{"compound": "VOCl", "space_group": "Pmmn", "method": "r2SCAN+U+rVV10", "conventional cell volume [Å³]": 98.34, "number of atoms in the cell": 6}
{"compound": "BiNiO(AsO4)", "space_group": "P21/c", "method": "r2SCAN+U", "conventional cell volume (Z = 4) [Å³]": 432.3, "volume per atom [Å³]": 13.51}
{"compound": "ScInO3", "space_group": "R-3", "method": "r2SCAN", "conventional cell volume (hexagonal axes) [Å³]": 366.3, "number of atoms in the cell": 30}
{"compound": "ThFe4Sb12", "space_group": "Im-3", "method": "PBEsol", "conventional cell volume [Å³]": 736.1, "number of atoms in the cell": 34}
{"compound": "TiMoRe2", "space_group": "Fm-3m", "method": "SCAN", "conventional cell volume (16 atoms) [Å³]": 237.5}
{"compound": "Sr3LaMn2Ti2O12", "space_group": "P1", "method": "r2SCAN+U", "conventional cell volume [Å³]": 234.8, "number of formula units Z": 1}
{"compound": "LiFeRuO4", "space_group": "Imma", "method": "r2SCAN+U", "conventional cell volume (Z = 4) [Å³]": 291.2}
{"compound": "AgHgCdSiS4", "space_group": "I-4", "method": "MACE-MPA-0 (machine-learned potential)", "remark": "doubtful: it relaxed to a cell whose proportions differ from the given one's by over 8%", "conventional cell volume (Z = 2) [Å³]": 390.4}